First-principles data

Within r2SCAN, NiScAs₂ (space group No. 129) is found to have a shear modulus of 50.2 GPa, a Young modulus of 130 GPa, a Poisson's coefficient ν of 0.29, a density ρ of 6.42 g cm⁻³, a B of 105 GPa and a universal elastic anisotropy (AU) of 0.10. Within r2SCAN, CH₃N₅ (space group No. 19) is found to have a r²SCAN bandgap excluding SOC of 3.90 eV. ZnBeS₂ (space group No. 115) (-1.5% biaxial strain in the (001) plane) was studied in WC, where its calculated energy band gap equals 2.79 eV. Y2ScAlO6 (space group Cmc21) was studied in r2SCAN+rVV10, where its net spin moment equals 0.00 μB/atom. InYBa₂O₅ (space group No. 36) was studied in r2SCAN, where its average frequency weighted by the Ba partial VDOS equals 107 1/cm, its average frequency weighted by the Y partial VDOS equals 184 1/cm, its average frequency weighted by the In partial VDOS equals 162 1/cm and its average frequency weighted by the O partial VDOS equals 347 1/cm. Within r2SCAN, Zn₄CaGe₂ (space group No. 10) is found to have an elastic constant C44 of 18.3 GPa, an elastic constant C55 of 16.9 GPa, an elastic constant C66 of 22.2 GPa, an elastic constant C15 of -1.0 GPa, an elastic constant C25 of -0.2 GPa and an elastic constant C35 of 0.2 GPa. Within PBEsol+DMFT, Ni₃Li₂Si (space group No. 166) is found to have a calculated energy band gap of 0.00 eV. Within PBE, Mo5Ge3 (space group P63/mcm) is found to have a lattice constant a of 7.452 angstrom.